Simulation summary

- C7H4Cl4FGaO [P21/m]: r2SCAN+rVV10 Ga 4s orbital occupancy per atom 0.8, centre of gravity of the occupied Ga 4s states with respect to the top of the valence band -8.00 eV, Ga 4p orbital occupancy per atom 0.9, centre of gravity of the occupied Ga 4p states with respect to the top of the valence band -2.88 eV, H 1s orbital occupancy per atom 0.7, centre of gravity of the occupied H 1s states with respect to the top of the valence band -5.12 eV
- Nb5Si2As [I4/mcm]: r2SCAN meta-GGA Nb 4d orbital occupancy per atom 4.4, Nb 4d-band center vs. EF (occupied states) -2.80 eV, Si 3p orbital occupancy per atom 2.8, Si 3p-band center vs. EF (occupied states) -4.23 eV, As 4s orbital occupancy per atom 1.4, As 4s-band center vs. EF (occupied states) -12.67 eV
- FMnO [C2/m, No. 12]: r2SCAN+U Mn 3d orbital occupancy per atom 4.9, centre of gravity of the occupied Mn 3d states with respect to the top of the valence band -3.32 eV, O 2p orbital occupancy per atom 5.1, centre of gravity of the occupied O 2p states with respect to the top of the valence band -2.83 eV, F 2p orbital occupancy per atom 5.7, centre of gravity of the occupied F 2p states with respect to the top of the valence band -4.58 eV
- AuCuMg₃PtY₃ [P6̄, No. 174]: r2SCAN meta-GGA Au 5d orbital occupancy per atom 9.6, Au 5d-band center vs. EF (occupied states) -5.14 eV
- AgH₂PSe₄ [P1, No. 1]: r2SCAN meta-GGA Ag 4d orbital occupancy per atom 9.9, centre of gravity of the occupied Ag 4d states with respect to the top of the valence band -3.00 eV, P 3p orbital occupancy per atom 3.0, H 1s orbital occupancy per atom 0.6, centre of gravity of the occupied H 1s states with respect to the top of the valence band -5.47 eV, Se 4p orbital occupancy per atom 4.4
- LaRuSb2 [P4/nmm]: r2SCAN+rVV10 La 5d orbital occupancy per atom 2.2, La 5d-band center vs. EF (occupied states) -2.65 eV, La 4f orbital occupancy per atom 0.2, La 4f-band center vs. EF (occupied states) -1.63 eV, Ru 4d orbital occupancy per atom 7.6, Ru 4d-band center vs. EF (occupied states) -2.19 eV
- HgCdAt4 [P-4m2]: r2SCAN+rVV10 Hg 5d orbital occupancy per atom 10, centre of gravity of the occupied Hg 5d states with respect to the top of the valence band -6.45 eV, Cd 4d orbital occupancy per atom 10, centre of gravity of the occupied Cd 4d states with respect to the top of the valence band -8.32 eV, At 6p orbital occupancy per atom 5.4, centre of gravity of the occupied At 6p states with respect to the top of the valence band -1.68 eV
- AuPSb₂ [Cm, No. 8]: r2SCAN meta-GGA P 3p orbital occupancy per atom 3.6, P 3p-band center vs. EF (occupied states) -3.78 eV
- Ba₃MnO₁₅Ta₄ [P4/mbm, No. 127]: r2SCAN+U Ba 5p orbital occupancy per atom 5.9, centre of gravity of the occupied Ba 5p states with respect to the top of the valence band -11.11 eV, Mn 3d orbital occupancy per atom 4.8, centre of gravity of the occupied Mn 3d states with respect to the top of the valence band -4.32 eV, Ta 5d orbital occupancy per atom 2.3, centre of gravity of the occupied Ta 5d states with respect to the top of the valence band -4.49 eV
- BiNi₁₂Sn₃ [P4/mmm, No. 123]: r2SCAN meta-GGA Bi 6s orbital occupancy per atom 1.7, Bi 6s-band center vs. EF (occupied states) -12.36 eV, Bi 6p orbital occupancy per atom 3.4, Bi 6p-band center vs. EF (occupied states) -5.23 eV
- B₄Co₅La₂ [C2/m, No. 12]: r2SCAN meta-GGA La 5d orbital occupancy per atom 2.3, La 5d-band center vs. EF (occupied states) -2.71 eV, La 4f orbital occupancy per atom 0.2, La 4f-band center vs. EF (occupied states) -1.74 eV, Co 3d orbital occupancy per atom 7.8, Co 3d-band center vs. EF (occupied states) -2.00 eV
- Ac₂Ba₂Fe₄O₁₁ [Cmmm, No. 65]: r2SCAN+U Ac 5f orbital occupancy per atom 0.4, centre of gravity of the occupied Ac 5f states with respect to the top of the valence band -2.44 eV, O 2p orbital occupancy per atom 5.1, centre of gravity of the occupied O 2p states with respect to the top of the valence band -2.28 eV
- BiGdLi₄O₆ [C2, No. 5]: r2SCAN meta-GGA Bi 6p orbital occupancy per atom 1.1, centre of gravity of the occupied Bi 6p states with respect to the top of the valence band -3.67 eV, O 2p orbital occupancy per atom 5.1, centre of gravity of the occupied O 2p states with respect to the top of the valence band -1.55 eV
- InPd₇Te₂ [I4/mmm, No. 139]: r2SCAN meta-GGA Pd 4d orbital occupancy per atom 9.3, Pd 4d-band center vs. EF (occupied states) -2.98 eV, In 5s orbital occupancy per atom 1.2, In 5s-band center vs. EF (occupied states) -6.19 eV, In 5p orbital occupancy per atom 1.9, In 5p-band center vs. EF (occupied states) -3.87 eV
- Pr₃Sn [Pm3̄m, No. 221]: r2SCAN meta-GGA Pr 5d orbital occupancy per atom 2.3, Pr 5d-band center vs. EF (occupied states) -1.23 eV, Sn 5s orbital occupancy per atom 1.4, Sn 5s-band center vs. EF (occupied states) -7.29 eV, Sn 5p orbital occupancy per atom 2.9, Sn 5p-band center vs. EF (occupied states) -2.05 eV
- TiZn₃ [Pmmn, No. 59]: r2SCAN meta-GGA Ti 3d orbital occupancy per atom 3.3, Ti 3d-band center vs. EF (occupied states) -1.28 eV, Zn 3d orbital occupancy per atom 10, Zn 3d-band center vs. EF (occupied states) -7.48 eV
- Cu₄Ho₃Sn₄ [Immm, No. 71]: r2SCAN meta-GGA Ho 5d orbital occupancy per atom 2.3, Ho 5d-band center vs. EF (occupied states) -2.45 eV, Cu 3d orbital occupancy per atom 9.7, Cu 3d-band center vs. EF (occupied states) -3.22 eV, Sn 5s orbital occupancy per atom 1.4, Sn 5s-band center vs. EF (occupied states) -7.97 eV
- AsNi₂P [P2₁/c, No. 14]: r2SCAN meta-GGA P 3p orbital occupancy per atom 3.6, P 3p-band center vs. EF (occupied states) -4.78 eV
- GaMo₆Ru [Pm3̄, No. 200]: r2SCAN meta-GGA Ga 4p orbital occupancy per atom 2.3, Ga 4p-band center vs. EF (occupied states) -3.58 eV
- Co₄MgTi₅ [P4/mmm, No. 123]: r2SCAN meta-GGA Ti 3d orbital occupancy per atom 3.0, Ti 3d-band center vs. EF (occupied states) -2.05 eV, Co 3d orbital occupancy per atom 7.8, Co 3d-band center vs. EF (occupied states) -2.63 eV
- NSnZr₂ [R3̄m, No. 166]: r2SCAN meta-GGA N 2p orbital occupancy per atom 4.0, N 2p-band center vs. EF (occupied states) -5.55 eV
- AgGaSn [P4/nmm, No. 129]: r2SCAN meta-GGA Ag 4d orbital occupancy per atom 9.7, Ag 4d-band center vs. EF (occupied states) -5.48 eV, Ga 4s orbital occupancy per atom 1.3, Ga 4s-band center vs. EF (occupied states) -5.89 eV, Ga 4p orbital occupancy per atom 2.0, Ga 4p-band center vs. EF (occupied states) -4.02 eV
- Cr₃Cu₂GeS₈ [R3̄m, No. 166]: r2SCAN meta-GGA Cu 3d orbital occupancy per atom 9.6, Cu 3d-band center vs. EF (occupied states) -2.09 eV, Cr 3d orbital occupancy per atom 4.7, Cr 3d-band center vs. EF (occupied states) -2.21 eV, Ge 4s orbital occupancy per atom 1.3, Ge 4s-band center vs. EF (occupied states) -9.22 eV
- Rh₇Sn₆Y₄ [Im3̄m, No. 229]: r2SCAN meta-GGA Sn 5p orbital occupancy per atom 2.8, Sn 5p-band center vs. EF (occupied states) -2.98 eV
- Np₂Se₆Tl₃Y [C2/m, No. 12]: r2SCAN+rVV10 Tl 6s orbital occupancy per atom 1.9, centre of gravity of the occupied Tl 6s states with respect to the top of the valence band -5.23 eV, Tl 6p orbital occupancy per atom 0.9, Y 4d orbital occupancy per atom 1.8, Np 6d orbital occupancy per atom 1.9, Np 5f orbital occupancy per atom 4.2
- C₁₂H₁₇NO₂S₄ [P1̄, No. 2]: r2SCAN+rVV10 C 2p orbital occupancy per atom 3.0, centre of gravity of the occupied C 2p states with respect to the top of the valence band -5.01 eV, H 1s orbital occupancy per atom 0.7, centre of gravity of the occupied H 1s states with respect to the top of the valence band -5.54 eV, O 2p orbital occupancy per atom 4.8, centre of gravity of the occupied O 2p states with respect to the top of the valence band -3.50 eV
- La₂MgO₆Rh [P1̄, No. 2]: r2SCAN meta-GGA O 2p orbital occupancy per atom 4.9, O 2p-band center vs. EF (occupied states) -3.26 eV
- Y5Mg4Zr [P4/mmm]: r2SCAN meta-GGA Y 4d orbital occupancy per atom 2.4, Y 4d-band center vs. EF (occupied states) -1.07 eV, Zr 4d orbital occupancy per atom 3.1, Zr 4d-band center vs. EF (occupied states) -0.93 eV
- CoNiO₆Y₂ [P2₁/c, No. 14]: r2SCAN+U O 2p orbital occupancy per atom 5.0, centre of gravity of the occupied O 2p states with respect to the top of the valence band -2.87 eV
- Cu₂V [I4/mmm, No. 139]: r2SCAN meta-GGA V 3d orbital occupancy per atom 4.0, V 3d-band center vs. EF (occupied states) -1.64 eV, Cu 3d orbital occupancy per atom 9.7, Cu 3d-band center vs. EF (occupied states) -3.29 eV
- chalcopyrite InLiSe₂ [I4̄2d, No. 122]: r2SCAN+rVV10 In 5s orbital occupancy per atom 1.0, centre of gravity of the occupied In 5s states with respect to the top of the valence band -5.48 eV, In 5p orbital occupancy per atom 1.6, Se 4p orbital occupancy per atom 4.8, centre of gravity of the occupied Se 4p states with respect to the top of the valence band -1.60 eV
- RhGe13Si17P [Pm]: r2SCAN meta-GGA Rh 4d orbital occupancy per atom 8.3, Rh 4d-band center vs. EF (occupied states) -3.37 eV, Ge 4s orbital occupancy per atom 1.3, Ge 4s-band center vs. EF (occupied states) -9.57 eV, Ge 4p orbital occupancy per atom 2.8, Ge 4p-band center vs. EF (occupied states) -3.97 eV